Q: What does r²SCAN+rVV10 give for Rb3Pa2USe6 (C2/m)?
A: The D(E_F) is 0.59 per eV per atom.

Task: estimate the r²SCAN result for Nd2Zn17 (R-3m).
Answer: D(E_F) 0.20 per eV per atom

Task: estimate the r²SCAN+U result for Li3Cu4CrO8 (C2/m).
Answer: D(E_F) 0.21 per eV per atom

Task: estimate the r²SCAN result for Y4CoAg (F-43m).
Answer: D(E_F) 1.04 per eV per atom

Task: estimate the r²SCAN result for Y2RhCu (Amm2).
Answer: D(E_F) 0.71 per eV per atom

Task: estimate the r²SCAN result for YNb2Ir2 (I4/mmm).
Answer: D(E_F) 0.64 per eV per atom

Q: What does r²SCAN give for ZrPd6Ag (P4/mmm)?
A: The D(E_F) is 0.77 per eV per atom.

Q: What does r²SCAN give for ScHfPdAu (F-43m)?
A: The D(E_F) is 0.73 per eV per atom.

Task: estimate the r²SCAN result for Sc6Co2Cu (Immm).
Answer: D(E_F) 0.98 per eV per atom

Task: estimate the r²SCAN result for Pd5TlSe (P4/mmm).
Answer: D(E_F) 0.45 per eV per atom

Q: What does r²SCAN give for Mg6IrAg5 (Immm)?
A: The D(E_F) is 0.31 per eV per atom.

Task: estimate the r²SCAN result for MnNp2N3 (Immm).
Answer: D(E_F) 0.30 per eV per atom

Task: estimate the r²SCAN result for SrPt3Ag2 (P6/mmm).
Answer: D(E_F) 0.31 per eV per atom

Q: What does r²SCAN give for Cu4ScTe4 (I-42m)?
A: The D(E_F) is 0.46 per eV per atom.

Q: What does r²SCAN+rVV10 give for Gd4CoAt5 (P-1)?
A: The D(E_F) is 0.14 per eV per atom.

Q: What does r²SCAN+rVV10 give for RbFeCrTe3 (P2_1/m)?
A: The D(E_F) is 0.19 per eV per atom.

Q: What does r²SCAN give for Cu2ZnO4 (P3m1)?
A: The D(E_F) is 0.35 per eV per atom.

Task: estimate the r²SCAN result for La2Pt4CuP3 (P-4m2).
Answer: D(E_F) 0.43 per eV per atom

Q: What does r²SCAN give for Zr6PtSi2 (P-62m)?
A: The D(E_F) is 0.86 per eV per atom.

Q: What does r²SCAN give for NbFe3 (R-3m)?
A: The D(E_F) is 1.02 per eV per atom.

Q: What does r²SCAN give for La4Ni3RuSi4 (P-4m2)?
A: The D(E_F) is 0.60 per eV per atom.

Q: What does r²SCAN give for NbV2Ru (P4/mmm)?
A: The D(E_F) is 0.48 per eV per atom.

Task: estimate the r²SCAN result for Mg6NiAg5 (Immm).
Answer: D(E_F) 0.33 per eV per atom

Task: estimate the r²SCAN result for Hf2AlSi (Amm2).
Answer: D(E_F) 0.47 per eV per atom